Simulation summary

At the TPSS level, orthorhombic AsBaBrPb [Pmm2] shows a volume of the conventional unit cell (4 atoms) of 192.6 Å³.

At the r²SCAN+rVV10 level, zinc-blende HgSe shows a volume of the conventional unit cell of 232.0 Å³, a number of atoms in the cell of 8 and a volume per atom of 29.00 Å³.

At the rSCAN level, trigonal CTi2 [P-31m] shows a unit cell volume (Z = 3) of 117.1 Å³ and a volume per atom of 13.01 Å³.

At the r2SCAN level, rock-salt SrO [Fm-3m] shows a cell volume of 137.2 Å³, a number of formula units Z of 4 and a volume per atom of 17.15 Å³.

According to PBEsol, Sn3GeSi2N8 [Imm2] has a cell volume V of 308.0 Å³ and a number of formula units Z of 2.

According to r²SCAN+U, orthorhombic CaNiO4Sc [P212121] has a unit-cell volume (Z = 4) of 315.8 Å³ and a volume per atom of 11.28 Å³.

According to LDA, orthorhombic NbSi4Ti3 [Pmmm] has a volume of the conventional unit cell of 113.6 Å³ and a number of formula units Z of 1.

At the r2SCAN level, scheelite-type BaMoO4 [I41/a] shows a cell volume (24 atoms) of 401.9 Å³.

According to r2SCAN, monoclinic AgF8Sb [C2/m] has a conventional cell volume (Z = 2) of 288.4 Å³.

According to r²SCAN+D3, monoclinic Na2O7Ti3 [P21/m] has a unit-cell volume (24 atoms) of 285.6 Å³.

According to r2SCAN, HfVCAs [P-3m1] has a cell volume V (Z = 2) of 109.6 Å³.

At the r2SCAN level, monoclinic C2Sc3 [P2/m] shows a unit cell volume (20 atoms) of 319.0 Å³ and a volume per atom of 15.95 Å³.

According to r²SCAN-L, In [I4/mmm] has a cell volume of 54.57 Å³ and a number of atoms in the cell of 2.

According to r²SCAN+rVV10, orthorhombic CuO3Sr2 [Immm] has a unit cell volume of 171.6 Å³ and a number of formula units Z of 2.

According to r2SCAN, HfMnBi [P4/nmm] has a volume of the conventional unit cell (Z = 2) of 139.8 Å³.

At the r2SCAN level, orthorhombic Ge2SiSn [Pna21] shows a unit cell volume of 393.9 Å³ and a number of formula units Z of 4.

According to r2SCAN, Sm2WSiO8 [I-4m2] has a cell volume of 337.7 Å³ and a number of atoms in the cell of 24.

According to r2SCAN, monoclinic BaBeGeO4 [Cm] has a conventional cell volume of 202.2 Å³ and a number of formula units Z of 2.

At the PBEsol level, orthorhombic Ge5Si3W4 [Imm2] shows a volume of the conventional unit cell of 343.8 Å³, a number of formula units Z of 2 and a volume per atom of 14.32 Å³.

At the r2SCAN level, tetragonal KNb2O6Sc [I-42m] shows a unit cell volume of 242.8 Å³, a number of atoms in the cell of 20 and a volume per atom of 12.14 Å³.

According to r²SCAN+rVV10, orthorhombic GeLa4NSb [Cmcm] has a unit cell volume (28 atoms) of 793.0 Å³ and a volume per atom of 28.32 Å³.

At the PBEsol level, Sc3AlAs4S16 [I-4] shows a cell volume of 1160 Å³ and a number of formula units Z of 2.

According to r2SCAN, orthorhombic Al6NiRu5 [Cmmm] has a unit cell volume of 312.8 Å³ and a number of atoms in the cell of 24.

At the PET-OMAD-S (machine-learned potential) level, GaB2N2P [P3m1] shows a conventional cell volume (6 atoms) of 57.70 Å³.

According to r²SCAN+rVV10, orthorhombic FrLuMnSe3 [Cmcm] has a unit-cell volume of 718.6 Å³ and a number of atoms in the cell of 24.

According to PET-OMat-S (machine-learned potential), tetragonal CoNiSi4 [P4/mmm] has a unit-cell volume (Z = 1) of 77.65 Å³.

At the r2SCAN level, trigonal Ge2MgSrZn2 [P-3m1] shows a conventional cell volume (Z = 1) of 124.8 Å³.

According to PET-OMat-S+D3(BJ) (machine-learned potential), cubic BaCsH6Ir [F-43m] has a unit-cell volume of 574.2 Å³ and a number of atoms in the cell of 36.

According to r2SCAN, trigonal GeMgNP [P3m1] has a unit cell volume (Z = 1) of 67.15 Å³.

At the r²SCAN+D4 level, Pt3Bi4 [R-3m] shows a cell volume V (hexagonal axes, 21 atoms) of 530.7 Å³.

At the r²SCAN+U level, BiMgMn2O6 [R3] shows a volume of the unit cell (hexagonal axes, 30 atoms) of 327.3 Å³ and a volume per atom of 10.91 Å³.

According to PBEsol, NiSi [Pmmn] has a volume of the conventional unit cell of 45.23 Å³, a number of formula units Z of 2 and a volume per atom of 11.31 Å³.